DFT results

crystal  symmetry  method  result
ordered Sc0.125Ga0.75Al0.125N  P-42m  PBEsol  long-wavelength refractive index n∞ averaged over polarisation directions 2.447; birefringence (ne − no) 0.002
BaSr3S4  P4/mmm  PBEsol  long-wavelength refractive index n∞ averaged over polarisation directions 2.212; birefringence (ne − no) -0.002
BeAg2GeS4  I-4  PBEsol  long-wavelength refractive index n∞ averaged over polarisation directions 2.801
ordered SrSe0.5Te0.5  R-3m  PBEsol  long-wavelength refractive index n∞ averaged over polarisation directions 2.425; birefringence (ne − no) -0.010